Computed values

monolayer In2Se3-tet stacked on monolayer MgPSe3 | r²SCAN+rVV10 with HSE06 band edges (remark: this method failed a lab check: barrier for holes) | valence-band edge of MgPSe3 above that of In2Se3-tet -1.101 eV
tetragonal Cs5AsP4S12 (space group P42/m, No. 84) | hybrid DFT (HSE06) | calculated Eg 3.07 eV
orthorhombic SmGaSb2 (space group C2221, No. 20) | DFT (r2SCAN) | ρa(300 K) 28 micro-ohm cm | ρb(300 K) 270 micro-ohm cm | electrical resistivity along the c axis at 300 K 29 micro-ohm cm
rhombohedral LiOsAs2O6 (space group R3, No. 146) | SevenNet-0 (machine-learned potential) | cell volume per atom 13.2 A^3/atom
rhombohedral Si5O(PO4)6 (space group R-3, No. 148), Cl_{O}, Wyckoff position 18f (0.06, 0.21, 0.96), at the chemical potential limit most favorable to the defect | r²SCAN with HSE06 band edges (remark: further charges may be stable) | formation energy with the Fermi level at midgap 2.38 eV
C12H9NO3 (space group P-1) | r²SCAN+rVV10 | hull distance 474 meV atom⁻¹ | E_coh 5.05 eV atom⁻¹ | mass per unit volume 1.46 g cm⁻³
Ca2Sb2O6(O2) (space group P-1) | DFT (r2SCAN) | elastic modulus c44 28.0 GPa | elastic modulus c55 33.9 GPa | elastic modulus c66 53.5 GPa | elastic modulus c14 -11.9 GPa | elastic modulus c15 17.5 GPa | elastic modulus c16 -23.2 GPa
rhombohedral CsLuCl2Br2 (space group R3m, No. 160) | DFT (r2SCAN) | calculated minimum direct energy gap 4.910 eV
TiNi4 (space group R-3m) | DFT (PBEsol) | electronic density of states near the Fermi level (within about 0.4 eV) 1.413 states/eV per atom | spin polarization near the Fermi level -32.65 % | maximum local spin moment 0.560 μB
trigonal MgNiCoF6 (space group P-31c, No. 163), at T = 600 K | r²SCAN+U | phonon thermal conductivity (κph) 4.0 W/(m·K) | lattice thermal conductivity without isotope scattering 4.0 W/(m·K) | lattice thermal conductivity at a grain size of 100 nm 3.4 W/(m·K) | thermal diffusivity α (lattice only) 1.1 mm²/s | isochoric heat capacity per unit volume 3.60 MJ/(m³ K) | anharmonic linewidth/frequency (heat-capacity-weighted, %) 3.7
orthorhombic PdPS (space group Pbcn, No. 60) | r²SCAN+rVV10 | electron effective mass 0.81 m_0
monoclinic Zr3Ni2Si4 (space group C2/m, No. 12), (010) surface plane, slab thickness = 7.8 Å | hybrid DFT (HSE06) (remark: doubtful: it includes the strain energy of another functional's geometry) | surface energy γ 2.08 J/m^2
cubic NbVCr4 (space group F-43m, No. 216), superlattice with 1/1 periodicity | AM05 | electronic density of states near the Fermi level (within about 0.4 eV) 1.211 states/eV per atom
InGaSSe, Pb substituting for Ga in a sheet, 1 in 9 | DFT (r2SCAN) | a 3.859 angstrom | out-of-plane distance between the outermost atoms 5.224 angstrom | ⟨dNN⟩ (dopant site, 4-fold coordination) 2.840 angstrom | per-atom area change ΔA/A0 2.387 %
Ba4SrRh2Pd2Ge4H5F (space group Imm2) | DFT (r2SCAN) | ωp,mid/ωp,min 10.2
triclinic C26H20N6O12 (space group P-1, No. 2) | r²SCAN+rVV10 shifted to the HSE06 gap | refractive index n along [100] at λ = 589 nm 1.58 | index of refraction at 589 nm for light polarized 41° from the c-axis 1.99 | principal refractive index at 589 nm (45° from b) 2.02